## rock-salt InSe (Fm$\bar{3}$m, #225), +2.25% biaxial strain parallel to (001)
r2SCAN meta-GGA results
remark: doubtful: the k-mesh, or the interpolation on it, may be too coarse; without LO-TO splitting
top optical phonon: 128 cm-1
observed: unstrained InSe (γ (3R), R3m): highest zone-centre phonon = 225 cm⁻¹ (single crystal, A1 nonpolar mode, Raman scattering)

## Si$_{2}$BP (I$\bar{4}$2d, #122)
r2SCAN + spin-orbit coupling results
valence spin splitting: 0.00 meV
conduction spin splitting: 0.00 meV